Simulation summary

We ran PBEsol on Ta3Ni in Pm-3n and found that its crystal density is 15.58 g cm⁻³, its average nearest-neighbor distance ⟨dNN⟩ is 2.596 Å, its a-axis lattice constant is 5.043 Å and its average of the 14 shortest interatomic distances from the Ta site is 2.930 Å.
We ran r2SCAN on In12Sb(PF6)11F6 in P-3m1 and found that its crystal density is 3.65 g cm⁻³, its E_hull (compound itself excluded from the hull) is 56 meV per atom and its atomization energy per atom is 3.98 eV per atom.
When BiAgS in No. 62 is calculated with r2SCAN, the crystal density is 6.79 g cm⁻³ and the atomization energy per atom is 2.81 eV per atom.
When a-Se-Si-Te (20 at.% Si and 18.4 at.% Te, balance Se) is calculated with a learned potential, the density (d) is 3.859 g cm⁻³, the number density n is 29.895 atoms/nm³ and the mean coordination number is 2.423.
We ran r2SCAN on 6H-silicon carbide in No. 186 and found that its crystal density is 3.22 g cm⁻³, its E_hull (compound itself excluded from the hull) is -300 meV per atom and its atomization energy per atom is 6.44 eV per atom. Experiment gives SiC (P63mc) a density of 3.2 g/cm³ (α (6H)) and a cohesive energy of 6.34 eV per atom (6H).
We ran r2SCAN on Sc3LaSi3 in No. 9 and found that its crystal density is 4.01 g cm⁻³, its E_hull (compound itself excluded from the hull) is 30 meV per atom, its atomization energy per atom is 5.09 eV per atom and its electronic density of states at the Fermi level N(EF) is 0.76 per eV per atom.
We ran r2SCAN+rVV10 on a-Sb-Se (43 at.% Se, balance Sb) (remark: a learned potential made the glass) and found that its volumetric mass density is 5.59 g cm⁻³.
We ran r2SCAN on IrBaSiO6 in No. 149 and found that its crystal density is 6.047 g cm⁻³ and its average nearest-neighbor distance ⟨dNN⟩ is 1.906 Å.